Computed values

Crystal, Symmetry, System, Method, Remark, Result
Ca2Ga2O5, Ima2, +2.4% uniaxial strain along [010], HSE06 hybrid DFT, -, theoretical minimum direct band gap 3.792 eV; median optical excitation energy 10.80 eV
amorphous B15Fe74Nb11, -, -, r2SCAN meta-GGA, a learned potential made the glass; this method failed its lab check, lattice component of the thermal conductivity at 300 K 0.82 W/(m·K)
Al in place of Si at the interface of CoSi2(110) on Si(110), -, 1.59×10¹⁴ per cm², r2SCAN meta-GGA, the contact is strongly strained; an idealized interface; this method failed its lab check, "energy on the substitutional site in the interior of Si relative to the main interface site 1.24 eV; relative energy when substituting for Si in the 5th Si atomic layer (main interface site = 0) 1.12 eV; energy for Si-site substitution in the third atomic layer of Si with respect to the main interfacial site 0.94 eV; relative energy when substituting for Si in the first Si atomic layer (main interface site = 0) 0.32 eV; energy on the Si site in the first atomic layer of CoSi2 relative to the main interface site 0.00 eV; ΔE (substituting for Si in CoSi2 atomic layer 2, relative to the main interface site) 0.13 eV"
β-Al2TiO5, Cmcm, -, HSE06 hybrid DFT, -, theoretical Eg^dir 5.01 eV
RbLiPdCl6, P312, -, r²SCAN+rVV10, -, atomic volume 27.5 Å^3/atom
alpha-PbO2-type magnesium fluoride, -, -, r2SCAN meta-GGA, -, frequency of the most intense IR-active phonon 455 cm-1; highest infrared intensity among the vibrational modes 176 km/mol; infrared intensity sum 807 km/mol; maximum polar-mode LO frequency ωLO 625 cm-1
Mn2Fe3Rh3, P-4m2, start: PBEsol, G0W0 from PBEsol, -, G0W0/PBEsol hot-electron lifetime at 2 eV 2.9 fs; electron inelastic mean free path at 2 eV (G0W0 on top of PBEsol) 0.7 nm; hole lifetime at 2 eV (G0W0 on PBEsol) 3.2 fs; inelastic mean free path λh for holes at 2 eV from one-shot GW with a PBEsol starting point 0.7 nm; electron inelastic mean free path at 5 eV (G0W0 on top of PBEsol) 1.1 nm; PBEsol-based G₀W₀ electron inelastic mean free path ratio (majority over minority spin) at 2 eV 29.8
AlNiPt2, I4/mmm, -, r2SCAN meta-GGA, -, real part of the dielectric constant at a wavelength of 633 nm -0.86; Im(ε) at 633 nm 25
La4PSe3, I4/mmm, +0.75% biaxial strain in the (001) plane, r2SCAN meta-GGA, -, atomic volume 28.7 Å^3/atom
PtLa7Br12, R-3, -, r²SCAN+rVV10, -, shortest La–Pt distance 2.88 Å; shortest La–Br distance 3.03 Å
MgCaP(100) surface, I4/mmm, 10.2-Å-thick slab, HSE06 hybrid DFT, doubtful, work function Φ 3.24 eV
AlIn6As6P, R3m, -3% biaxial (0001) strain at constant perpendicular cell length, HSE06 hybrid DFT, -, theoretical electronic band gap 0.98 eV
Ir5NiNb2, Amm2, -, r2SCAN meta-GGA, -, average Bader charge of Nb 1.61 e; average Bader charge of Ni -0.02 e; average Bader charge of Ir -0.64 e
HgCd4SeTe4, I-4, +2.4% strain applied along the [110] axis, DFT (PBEsol), -, strain energy 1.934 meV/atom; uniaxial stress (tension positive) 0.799 GPa
InY2, P63/mmc, "neutral Y vacancy, Y-rich growth conditions", r2SCAN meta-GGA, -, formation energy E_f 1.20 eV
InCsI4, P21/c, -, r²SCAN+rVV10 shifted to the HSE06 gap, -, long-wavelength limit of the optical refractive index n∞ 1.99; high-frequency dielectric constant ε∞ 3.94; refractive index n (λ = 589 nm) 2.07; zero-frequency electronic birefringence Δn(0) 0.028; 589 nm birefringence 0.030; Abbe number 14
In6AgY, Cmmm, -, r2SCAN meta-GGA, elastically unstable, single-crystal elastic constant C11 66.0 GPa; single-crystal elastic constant C12 41.1 GPa; single-crystal elastic constant C13 54.3 GPa; single-crystal elastic constant C22 65.2 GPa; single-crystal elastic constant C23 36.6 GPa; single-crystal elastic constant C33 84.7 GPa
Zn2Rh7Y3, R-3m, -, r2SCAN meta-GGA, -, bulk modulus 163 GPa
Tm2TbTl3Se6, C2/m, -, r²SCAN+rVV10, -, 6s-projected electron count per Tl site in the occupied bands 1.9; occupied Tl 6s band center relative to the valence band maximum -5.04 eV; 6p-projected electron count per Tl site in the occupied bands 0.9; 5d-projected electron count per Tb site in the occupied bands 1.8; 5d-projected electron count per Tm site in the occupied bands 1.8; 4p-projected electron count per Se site in the occupied bands 4.6
AuFe2O, Ima2, -, r²SCAN with spin–orbit coupling, -, orbital magnetic moment of gold with spins along the b axis 0.055 Bohr magnetons; orbital moment of Au for c-axis magnetisation 0.052 Bohr magnetons
CaZnTi4O8, Amm2, -, DFT (PBEsol), -, DOS within ~0.4 eV of EF 0.428 states/eV per atom
iron iodine boracite (Fe3B7O13I), F-43c, -, r²SCAN+U, -, shortest B–O distance 1.43 Å; shortest Fe–O distance 2.09 Å; shortest Fe–I distance 3.05 Å
GaMg3La4, R-3m, +3% strain applied along the [1-100] axis, DFT-LDA, -, DOS within ~0.2 eV of EF 1.132 states/eV per atom
YZrSiO8P, I-4m2, -, r2SCAN meta-GGA, -, ΔEf -3.33 eV per atom
C11H14N2O7S, P21, -, r²SCAN+rVV10, -, conduction-band density-of-states effective mass 13 m_e; Nc at 300 K 1.2e+21 per cm³; CB1–CB2 separation 0.00 eV; hole mass 34 m_e; valence band DOS mass 21 m_e; effective density of states in the valence band at 300 K 2.4e+21 per cm³
ferrous chloride (FeCl2), C2/m, -, r²SCAN+U+rVV10, -, average Bader charge of Fe 1.36 e; average Bader charge of Cl -0.68 e
Al2Ga4Zn5, C2/m, -, r2SCAN meta-GGA, -, single-crystal elastic constant C46 -1.3 GPa
Mn4GaSn, Cmmm, -, r2SCAN meta-GGA, -, mass density 8.962 g/cm3; mean nearest-neighbour distance 2.449 Å; unit-cell edge length a 3.879 Å; unit cell dimension c 3.875 Å; mean Sn-site bond distance (CN = 14) 2.774 Å
Co3Cu2Ge, Cmmm, -, MACE-MPA-0 (machine-learned potential), -, atomic volume 11.6 Å^3/atom
calcium silicon nitride (CaSiN2), Pna21, "S dopant on a N site (site 2 of 2), site fraction 1/16", HSE06 hybrid DFT, doubtful: it includes the strain energy of another functional's geometry, substitution energy E_sub 2.93 eV
Sc2YO4, Cmcm, -, r2SCAN meta-GGA, -, absorptance averaged over the solar spectrum in the opaque limit 63 %; luminous transmittance T_lum for a 10 nm thin film 88 %; energy width ΔE of the hyperbolic window 0.61 eV; average interband ε₂ between 800 and 2500 nm 8.1
Bi2Sn2Te3Se3, P-1, 2/2 superlattice, HSE06 hybrid DFT, -, theoretical electronic band gap 0.00 eV